Q: What does r²SCAN give for Sr<sub>2</sub>Pt<sub>4</sub>AuSb<sub>3</sub> (space group P-4m2)?
A: The free-carrier plasma frequency is 4.35 eV, the RMS Fermi velocity is 6.58 ×10⁵ m/s, the ρ<sub>0</sub> × λ is 17.5 ×10⁻¹⁶ Ω m², the smallest principal plasma frequency is 3.25 eV, the largest principal plasma frequency is 4.81 eV and the resistivity × MFP along the best axis is 14.3 ×10⁻¹⁶ Ω m².

Task: estimate the r²SCAN result for CmNi<sub>2</sub>Pt<sub>3</sub> (space group P6/mmm).
Answer: DFT+SOC formation energy -0.614 eV per atom and DOS at the Fermi level (SOC included) 0.82 per eV per atom

Task: estimate the r²SCAN result for V<sub>3</sub>Cr<sub>2</sub> (space group I4/mmm).
Answer: CIELAB lightness 80, colour parameter a* 0.00, b* (CIELAB color) 1 and metric chroma C*<sub>ab</sub> 1

Task: estimate the r²SCAN result for CaY<sub>3</sub>Al<sub>2</sub> (space group Pmma).
Answer: B<sub>0</sub> 51 GPa